DFT results

DFT-r2SCAN predicts that the (110) face of eta-diiron carbide (top layer Fe, then Fe and 2 C) has a magnetization integrated within the sphere around each topmost Fe atom of 2.31 Bohr magnetons. In the lab, In2Te3 (F-43m) shows a hole mass of 1.23 m_e (300 K). r2SCAN+rVV10 predicts that indium(III) telluride [No. 12] has a m*_h,b of 0.28 m0, a m_h* at 19° from [101] of 0.60 m0 and a m_h* at 2° from [10−1] of 1.9 m0. DFT-r2SCAN predicts that intermetallic La3Au4In7 [No. 12] has a Fermi-level DOS projected onto La 5d orbitals (per eV per La atom) of 0.63, a Fermi-level DOS projected onto La 4f orbitals (per eV per La atom) of 0.086, a Fermi-level DOS projected onto Au 5d orbitals (per eV per Au atom) of 0.071, a Fermi-level DOS projected onto In 5s orbitals (per eV per In atom) of 0.050 and a Fermi-level DOS projected onto In 5p orbitals (per eV per In atom) of 0.28. DFT-r2SCAN predicts that V2Mo3Cr4 [P-3m1] has a plasma frequency ω_p of 3.93 eV, a r.m.s. Fermi speed of 3.88 ×10⁵ m/s, a ρλ of 14.5 ×10⁻¹⁶ Ω m², a smallest principal plasma frequency of 3.55 eV, a largest intraband plasma frequency of 4.10 eV and a resistivity–mean free path product along the best axis of 13.7 ×10⁻¹⁶ Ω m². DFT-r2SCAN predicts that silver orthosilicate [No. 86] (at 300 kelvin) has an a-axis lattice thermal conductivity of a single 100 nm grain of 1.0 W/m·K, a b-axis lattice thermal conductivity of a single 100 nm grain of 1.0 W/m·K and a c-axis lattice thermal conductivity of a single 100 nm grain of 0.76 W/m·K. r2SCAN+rVV10 gives C6HF3N4 [No. 19] an energy above the convex hull of 300 meV atom⁻¹, a cohesive energy of the solid of 5.35 eV per atom and a density of 1.78 g/cc. In experiments on Ti3O5 (C2/m), the formation enthalpy is -2459.4 kJ/mol (298 K). r2SCAN+U predicts that trititanium pentoxide [No. 2] has a heat of formation of -3.22 eV per atom. r2SCAN+rVV10 gives Mg2Al2Se4S [P-3m1] a magnitude of the Al quadrupole coupling constant of 8.22 MHz, a highest ν_NQR(Al) of 2.47 MHz, a main component V_zz of the EFG tensor at S of -2.14 ×10²¹ V/m², an asymmetry parameter η of the S EFG tensor of 0.00, a magnitude of the S quadrupole coupling constant of 3.59 MHz and a highest ν_NQR(S) of 1.80 MHz. DFT-r2SCAN predicts that Ag5Zn3 [P2/m] has a near-Fermi-level density of states (DOS, window half-width ≈ 0.2 eV) of 0.233 states/eV per atom, an isotropic shear modulus μ (Hill approximation) of 28.37 GPa, a Young's modulus (Voigt–Reuss–Hill average) of 78.00 GPa, a polycrystalline Poisson's ratio ν (Hill average) of 0.375, a longitudinal wave velocity of the polycrystalline aggregate of 3.852 km s⁻¹ and a transverse elastic wave velocity in the polycrystal of 1.725 km s⁻¹. DFT-r2SCAN gives the calcium cobalt platinum nitride Ca2CoPtN [No. 123] a computed E_gap of 0.00 eV. DFT-r2SCAN gives yttrium(III) selenide [No. 12] ((001) in-plane biaxial strain of +3%, no out-of-plane cell relaxation) a lowest zone-centre optic mode frequency (negative when imaginary) of 67.72 cm^-1. r2SCAN+rVV10 with HSE06 band edges gives trigonal CaMg2N2(10-11) on a tetragonal K2PdCl4(001) substrate a barrier height for holes going from CaMg2N2 to K2PdCl4 of 2.04 eV and a barrier height for electrons going from K2PdCl4 to CaMg2N2 of 2.30 eV. DFT-HSE06 gives AgAsS [No. 62] a computed E_gap of 0.61 eV. DFT-r2SCAN predicts that the strontium ruthenium silicide SrRuSi [No. 129] has an interband ε_2 at 3 eV of 7.4 and an interband ε_2 at 5 eV of 4.7. r2SCAN+SOC gives LaCu5 [F-43m] a volume of 15.2 Å^3/atom. DFT-r2SCAN predicts that the scandium platinum germanide ScPt3Ge2 [No. 12] has a DOS at the Fermi level (SOC included) of 0.37 per eV per atom.